crystal, symmetry, theory, result
Pt₈Al, "I4/mmm, #139", r²SCAN, unit cell volume (Z = 2) 270.5 Å³
Ca₂Rh₁₂Si₇, "P6̄, #174", r²SCAN, unit cell volume 308.3 Å³; number of atoms in the cell 21; volume per atom 14.68 Å³
NbMoCo10, R-3, GGA-PBEsol, "unit cell volume (hexagonal axes, 36 atoms) 400.2 Å³; volume per atom 11.12 Å³"
In₂Al₂BP₅, "Cm, #8", r²SCAN, unit cell volume 405.9 Å³; number of formula units Z 2
Hf2V2N3, R3m, GGA-PBEsol, unit cell volume (hexagonal axes) 232.8 Å³; number of formula units Z 3
YRu2P2, I4/mmm, HISS, unit cell volume (Z = 2) 151.5 Å³
Ge2H6Cl5SeTa, Cmc21, rVV10, unit cell volume 1176 Å³; number of atoms in the cell 60
In₂AlGaSe₄, "I4̄2m, #121", PET-MAD-S 1.6 (machine-learned potential), unit cell volume 417.4 Å³; number of formula units Z 2
MgAl₂GeN₄, "I4̄, #82", r²SCAN, unit cell volume 176.2 Å³; number of formula units Z 2
Sr2AuGaN, P21/m, r²SCAN, unit cell volume (10 atoms) 235.7 Å³; volume per atom 23.57 Å³
V₃Ag, "Cmmm, #65", MS-B86bl, unit cell volume (8 atoms) 114.4 Å³; volume per atom 14.30 Å³
CsAuS₂O₈, "P1̄, #2", GGA-PBEsol, unit cell volume 197.1 Å³; number of atoms in the cell 12